Computed values

Lu<sub>3</sub>ZrRh<sub>4</sub> (Im-3m); DFT (PBE); unit cell volume (16 atoms): 299.4 Å³
SiH<sub>3</sub>Te (P-1); r2SCAN+rVV10; unit cell volume: 183.8 Å³; number of atoms in the cell: 10
PdAlO<sub>2</sub> (R-3m); optB88-vdW; unit cell volume (hexagonal axes, 12 atoms): 128.6 Å³; volume per atom: 10.71 Å³
MgIn<sub>2</sub>SnN<sub>4</sub> (I-42m); r2SCAN meta-GGA; unit cell volume: 236.0 Å³; number of atoms in the cell: 16